rhombohedral ordered MgSe₀.₂S₀.₈ in #160
functional: r2SCAN, harmonic, at constant volume
C_V(298 K) from r2SCAN harmonic phonons: 44.0 J/(mol K)

orthorhombic TiGeO₄ in #65
functional: r2SCAN, harmonic, at constant volume
C_V(298 K) from r2SCAN harmonic phonons: 106.2 J/(mol K)

monoclinic TlBaMg₃V₃O₁₂ in #15
functional: r2SCAN, harmonic, at constant volume
C_V(298 K) from r2SCAN harmonic phonons: 376 J/(mol K)

YAuGa6 in P4/mmm, element: Y
functional: r2SCAN, harmonic, at constant volume
C_V(298 K) from r2SCAN harmonic phonons: 192.0 J/(mol K)

Cd6MnO8 in Fm-3m
functional: r2SCAN, harmonic, at constant volume
C_V(298 K) from r2SCAN harmonic phonons: 315 J/(mol K)

monoclinic Pb₃(PO₄)₂ in #15
functional: r2SCAN, harmonic, at constant volume
C_V(298 K) from r2SCAN harmonic phonons: 234 J/(mol K)
experimental value: heat capacity = 61.25 cal/(mol K) (298 K)

monoclinic Gd₄Te₇ in #3
functional: r2SCAN+rVV10, harmonic, at constant volume
C_V(298 K) from r2SCAN harmonic phonons: 268 J/(mol K)

Mo2O3 in R-3c
functional: r2SCAN, harmonic, at constant volume
C_V(298 K) from r2SCAN harmonic phonons: 90.0 J/(mol K)

monoclinic RbPO₃ in #15
functional: r2SCAN, harmonic, at constant volume
C_V(298 K) from r2SCAN harmonic phonons: 85.0 J/(mol K)

rock salt TiC in #225
functional: r2SCAN, harmonic, at constant volume
C_V(298 K) from r2SCAN harmonic phonons: 33.8 J/(mol K)
experimental value: heat capacity = 33.79 J/(mol K) (298 K)

tetragonal Ba₅Sb₂O₂ in #123
functional: r2SCAN, harmonic, at constant volume
C_V(298 K) from r2SCAN harmonic phonons: 216.0 J/(mol K)

TiFeSb in F-43m
functional: r2SCAN, harmonic, at constant volume
C_V(298 K) from r2SCAN harmonic phonons: 69.6 J/(mol K)

Nb3Zn3N in Fd-3m
functional: r2SCAN, harmonic, at constant volume
C_V(298 K) from r2SCAN harmonic phonons: 155.4 J/(mol K)

hexagonal TaB₂
functional: r2SCAN, harmonic, at constant volume
C_V(298 K) from r2SCAN harmonic phonons: 49.2 J/(mol K)
experimental value: heat capacity = 48.12 J/(mol K) (AlB2 type)

monoclinic Cd₂Ge₂Sb₃N in #5
functional: r2SCAN, harmonic, at constant volume
C_V(298 K) from r2SCAN harmonic phonons: 184.0 J/(mol K)

Ta4H3 in I-43d
functional: r2SCAN, harmonic, at constant volume
C_V(298 K) from r2SCAN harmonic phonons: 101.5 J/(mol K)